Calculations on the (100) surface plane of cesium thiocyanate (CsSCN) in No. 62 (outermost layer S, subsurface C (out of CsC), N, Cs (out of CsC) and S, from the bulk band edges) with HSE06 yield a VBM depth below vacuum of 7.7 eV. Calculations on AlV3O9 (10-1) in No. 15 (outermost layer O, subsurface O, from the bulk band edges) with r2SCAN yield a VBM depth below vacuum of 9.3 eV. Calculations on CuBe2GaSe4 (110) in No. 121 (outermost layer Be2Se2, subsurface CuGaSe2, from the bulk band edges) with r2SCAN yield a VBM depth below vacuum of 5.5 eV. With HSE06, we obtain for the (001) surface plane of palladium sulfate (PdSO4) in No. 15 (outermost layer a half layer of Pd, subsurface O, from the bulk band edges) a VBM depth below vacuum of 8.3 eV. Calculations on Rb7Au5O2 (100) in No. 71 (outermost layer Rb7Au5O2, subsurface Rb7Au5O2, from the bulk band edges) with HSE06 yield a VBM depth below vacuum of 3.8 eV. Calculations on CrH16C8O2Br2 (001) in No. 2 (outermost layer a half layer of H, subsurface a half layer of H and C, from the bulk band edges) with HSE06 yield a VBM depth below vacuum of 4.0 eV. With HSE06, we obtain for the (001) surface of HfZrO4 in I41md (ending in 2 O over HfZr, from the bulk band edges) a VBM depth below vacuum of 9.0 eV. With r2SCAN, we obtain for CdZn2O3 (33-1) in No. 9 (outermost layer O, subsurface CdZn2O, from the bulk band edges) a VBM depth below vacuum of 6.0 eV. Calculations on the (120) surface of Nb9VO25 in I-4 (ending in O over O, O and O, from the bulk band edges) with r2SCAN yield a VBM depth below vacuum of 8.0 eV. With r2SCAN, we obtain for the (010) surface of Cu3PSe4 in Pmn21 (ending in Cu2Se2 over PSe, from the bulk band edges) a VBM depth below vacuum of 4.8 eV. With PBEsol, we obtain for the (100) surface of SrLaGaO4 in I4mm (3.8 Å film) a VBM depth below vacuum of 4.6 eV. With HSE06, we obtain for Cu4ZnFeGe2S8 (102) in No. 38 (outermost layer ZnGeS2, subsurface Cu2S2, from the bulk band edges) a VBM depth below vacuum of 5.8 eV.